Computed values

crystal & symmetry & system & functional & result \\
\hline
monoclinic K$_4$CuSb$_3$ & P2$_1$, #4 & - & hybrid DFT (HSE06) & computed smallest direct band-gap energy E$_g$,dir 1.25 eV; computed energy gap including spin-orbit interaction 1.17 eV \\
monoclinic NiCr$_2$S$_4$ & C2/m, #12 & neutral vacancy on the Ni sublattice (V$_{\mathrm{Ni}}$), nickel-rich environment & DFT (r2SCAN) & E$_f$ (unrelaxed) 1.66 eV \\
monoclinic Cs$_3$Bi$_7$Se$_{12}$ & Cm, #8 & - & r2SCAN+rVV10 & b-axis hole effective mass 0.25 m0; effective hole mass along the crystallographic c axis 0.41 m0; effective hole mass m$_h$ along the reciprocal axis a* 14 m0 \\
Co3Si7 & Im-3m & - & GFN1-xTB (tight binding) & VRH shear modulus G 10.96 GPa; E$_{VRH}$ 32.08 GPa; C$_{11}$ 213.3 GPa; C$_{12}$ 117.4 GPa; C$_{44}$ 1.23 GPa; Voigt-Reuss-Hill Poisson ratio ν$_{VRH}$ 0.464 \\
monoclinic CsUNbO$_6$ & P2$_1$/c, #14 & - & r2SCAN shifted to the HSE06 gap & long-wavelength refractive index 1.84; electronic contribution to the dielectric constant 3.37; real refractive index (589 nm) 1.87; birefringence Δn at long wavelengths 0.085; birefringence value (Δn) at λ = 589 nm 0.075; Abbe no. 30 \\
orthorhombic Ta$_2$Nb$_2$Pd & Fmmm, #69 & - & DFT (r2SCAN) & N(E$_F$) with SOC 1.06 per eV per atom \\
monoclinic Ba$_4$Te$_2$SeS & P2/m, #10 & - & r2SCAN with spin–orbit coupling & S$_{undoped}$(900 K) with DOS scattering -458 μV/K \\
tetragonal Ba$_2$Sr$_2$Se$_3$Te & I4/mmm, #139 & at 4 GPa & hybrid DFT (HSE06) & computed band gap 2.42 eV \\